Calculated properties

P6_3/mmc strontium(10-10) grown on Pm-3m ZrRu(110) was studied in r²SCAN+rVV10, where its interfacial work of separation equals 1.84 J/m^2, its shortest interatomic distance across the interface equals 2.85 Å and its ΔΦ (film relative to the substrate) equals -1.65 eV.
Within r²SCAN+rVV10, P63/mmc Ti3AlC2(0001) on Fm-3m PbSe(100) (remark: this method failed a lab check: work of separation) is found to have an interfacial work of separation of 3.03 J/m^2.
Within r²SCAN+rVV10, I-42d CaGeN2(101) on Pnma BaCO3(100) is found to have an interfacial work of separation of 1.26 J/m^2, a shortest interatomic distance across the interface of 2.32 Å and an interfacial dipole of -0.90 eV.
P2/c indium niobate (110) grown on F-43m zinc sulfide (110) was studied in r²SCAN+rVV10, where its interfacial work of separation equals 1.12 J/m^2, its shortest interatomic distance across the interface equals 2.03 Å and its interfacial dipole equals -0.588 eV.
Within r²SCAN+rVV10, Fm-3m sodium bromide (100) grown on P4/nmm praseodymium oxyiodide (001) is found to have an interfacial work of separation of 0.261 J/m^2, a shortest interatomic distance across the interface of 3.27 Å and an interfacial dipole of 0.103 eV.
Within r²SCAN+rVV10, R-3 MgPdF6(01-12) grown on R-3m calcium cyanamide (01-12) is found to have an interfacial work of separation of 0.76 J/m^2, a shortest interatomic distance across the interface of 2.19 Å and an interfacial dipole of 2.62 eV.
Within r²SCAN+rVV10, P6_3mc zinc oxide (11-20) grown on P-4m2 AlInP2(112) [zincblende (110)] is found to have an interfacial work of separation of 1.20 J/m^2, a shortest interatomic distance across the interface of 1.68 Å and an interfacial dipole of 0.02 eV.
Within r²SCAN+rVV10, P4/ncc Sr3SiO5(101) on Pnma BaH2(001) is found to have an interfacial work of separation of 1.12 J/m^2, a shortest interatomic distance across the interface of 2.41 Å and an interfacial dipole of 0.97 eV.